Task: estimate the r²SCAN result for Ni3In with gold occupying 7 out of 18 nickel sites.
Answer: volume change vs. the unreacted elements -10.78 %, enthalpy of formation -0.0774 eV/atom and formation energy relative to competing phases 0.0522 eV/atom

Q: What does r²SCAN give for HgCd(SCN)4 (I-4)?
A: The heat capacity at 50 K and constant volume is 102 J/(mol K), the heat capacity at 100 K and constant volume is 168 J/(mol K), the heat capacity at 200 K and constant volume is 231 J/(mol K), the heat capacity at 298 K and constant volume is 263 J/(mol K), the heat capacity at 600 K and constant volume is 304 J/(mol K) and the heat capacity at 1000 K and constant volume is 325 J/(mol K).

Task: estimate the r²SCAN result for Pt2GeSi2 (P21/m).
Answer: hull distance 107 meV per atom, cohesion energy 5.36 eV/atom, density of states at the Fermi energy 0.31 per eV per atom, bare Sommerfeld coefficient 3.65 mJ/(mol K²), density ρ 10.08 g/cm^3 and energy of formation including the spin-orbit interaction -0.429 eV/atom

Task: estimate the r²SCAN result for Sc8Ge3SeS4 (R-3m).
Answer: hull distance 13 meV per atom, cohesion energy 5.30 eV/atom, density of states at the Fermi energy 0.24 per eV per atom, bare Sommerfeld coefficient 9.1 mJ/(mol K²) and density ρ 4.21 g/cm^3

Task: estimate the r²SCAN result for Ce4PaS10 (I4/m).
Answer: hull distance 18 meV per atom, cohesion energy 5.51 eV/atom, density of states at the Fermi energy 0.70 per eV per atom, bare Sommerfeld coefficient 24.9 mJ/(mol K²), density ρ 5.23 g/cm^3 and energy of formation including the spin-orbit interaction -2.060 eV/atom

Q: What does r²SCAN give for Ba2PdGe3 (Fmmm)?
A: The hull distance is 0.0 meV per atom, the cohesion energy is 4.04 eV/atom, the density of states at the Fermi energy is 0.54 per eV per atom, the bare Sommerfeld coefficient is 7.56 mJ/(mol K²) and the density ρ is 6.10 g/cm^3.

Task: estimate the r²SCAN result for Ca3RuGa3 (C2/m).
Answer: hull distance 21 meV per atom, cohesion energy 3.47 eV/atom, density of states at the Fermi energy 0.57 per eV per atom, bare Sommerfeld coefficient 9.38 mJ/(mol K²) and density ρ 4.34 g/cm^3

Q: What does r²SCAN give for Nb14MoAl (P4/mmm)?
A: The hull distance is 33 meV per atom, the cohesion energy is 6.26 eV/atom, the density of states at the Fermi energy is 1.11 per eV per atom, the bare Sommerfeld coefficient is 41.8 mJ/(mol K²) and the density ρ is 8.33 g/cm^3.

Q: What does r2SCAN+rVV10 give for SrNiBi3 (Pmn21)?
A: The hull distance is 79 meV per atom, the cohesion energy is 3.26 eV/atom, the density of states at the Fermi energy is 0.51 per eV per atom, the bare Sommerfeld coefficient is 6.05 mJ/(mol K²), the density ρ is 9.24 g/cm^3 and the energy of formation including the spin-orbit interaction is -0.334 eV/atom.

Q: What does r²SCAN give for CoIn3 (P42/mnm)?
A: The S_vib(50 K) is 26.0 J/(mol K), the S_vib(100 K) is 67.2 J/(mol K), the S_vib(200 K) is 126.0 J/(mol K), the S_vib(298 K) is 163.6 J/(mol K), the S_vib(600 K) is 232.0 J/(mol K) and the S_vib(1000 K) is 282.8 J/(mol K).

Task: estimate the r²SCAN result for Cs3Ag2InF9 (P-3m1).
Answer: hull distance 14 meV per atom, cohesion energy 3.65 eV/atom, density of states at the Fermi energy 0.18 per eV per atom, bare Sommerfeld coefficient 6.5 mJ/(mol K²) and density ρ 5.51 g/cm^3

Task: estimate the r²SCAN result for RhPd5Pt6 (Immm).
Answer: hull distance 9 meV per atom, cohesion energy 5.03 eV/atom, density of states at the Fermi energy 1.33 per eV per atom, bare Sommerfeld coefficient 37.6 mJ/(mol K²), density ρ 16.62 g/cm^3 and energy of formation including the spin-orbit interaction -0.035 eV/atom